V2ZnSi3 (vanadium zinc silicide) in C2, no. 5 | r2SCAN | net moment: 0.07 μB per formula unit
EuMg2Sb2 (europium magnesium antimonide) in P-3m1, no. 164 | PBE | net moment: 7.0 μB per formula unit
PdSeS in P2_12_12_1, no. 19 | r²SCAN+rVV10 | net moment: 0.00 μB per formula unit
MgCdCo2Ni2In2 in P-4m2, no. 115 | LDA | net moment: 0.00 μB per formula unit
Fe6BSiGe in P-6, no. 174 | WC (remark: another spin order may be lower) | net moment: 12.16 μB per formula unit
Y2Ti3B2 (yttrium titanium boride) in P2_1/c, no. 14 | r2SCAN | net moment: 1.04 μB per formula unit
TiWB4 in P6/mmm | PBE | net moment: 0.00 μB per formula unit
spinel FeCr2S4 in Fd-3m, no. 227 | PBE | net moment: 2.00 μB per formula unit
intermetallic LiMn2Zn in F-43m, no. 216 | r2SCAN | net moment: 0.03 μB per formula unit
Hg(NO3)2 in Pa-3, no. 205 | r²SCAN+D4 | net moment: 0.00 μB per formula unit
CrV2Te4 (chromium vanadium telluride) in C2/m, no. 12 | AM05 | net moment: 3.43 μB per formula unit
β-Nb3Br8 | HSE06 (remark: in its own antiferromagnetic order) | net moment: 0.00 μB per formula unit
YBiS3 in P21/m | r²SCAN+rVV10 | net moment: 0.00 μB per formula unit
MnW3B8 (manganese tungsten boride) in Pm, no. 6 | r2SCAN (remark: another spin order may be lower) | net moment: 2.95 μB per formula unit
Sr2RuFeO6 (strontium ruthenium iron oxide) in Fm-3m, no. 225 | HSE06 (remark: other calculations of this phase find no net moment) | net moment: 8.0 μB per formula unit
Ca3SnS4 in Pm-3m | HSE06 | net moment: 0.00 μB per formula unit
LuBi2O4I in P4/mmm, no. 123 | r²SCAN+rVV10 | net moment: 0.00 μB per formula unit
TiVB2P in R3m, no. 160 | r2SCAN | net moment: 0.00 μB per formula unit
RhCoNiAl3 in P3m1 | r2SCAN (remark: another spin order may be lower) | net moment: 1.42 μB per formula unit
CrAu2 in I4/mmm | LDA (VWN) | net moment: 0.00 μB per formula unit
Cs4SeCl2 in Cmmm, no. 65 | r2SCAN | net moment: 0.00 μB per formula unit
NiSi(BO3)2 in R-3, no. 148 | r²SCAN+U | net moment: 2.0 μB per formula unit
Na2Cu(AsO4)(CO3) in P2_1/m, no. 11 | r2SCAN | net moment: 0.00 μB per formula unit
2-MnP4 | optB86b-vdW | net moment: 0.00 μB per formula unit
ScNi2TaO6 in R3 | PBEsol | net moment: 0.00 μB per formula unit
CaICl in R-3m, no. 166 | r²SCAN+rVV10 | net moment: 0.00 μB per formula unit
Mg2TiB6 (magnesium titanium boride) in P6/mmm, no. 191 | r2SCAN | net moment: 0.00 μB per formula unit
Ga3N2 (gallium nitride) in Cmc2_1, no. 36 | r2SCAN | net moment: 0.00 μB per formula unit
C15H14BrCuN3O2 in P-1, no. 2 | r²SCAN+rVV10 | net moment: 1.00 μB per formula unit
CuAl5O9 (copper aluminum oxide) in P-3, no. 147 | HSE06 (remark: the magnetic order is undecided) | net moment: 2.00 μB per formula unit
Cr16O23 (chromium oxide) in C2, no. 5 | r²SCAN+U | net moment: 0.00 μB per formula unit
KCr2F6 (potassium chromium fluoride) in P4/mmm, no. 123 | r2SCAN | net moment: 7.00 μB per formula unit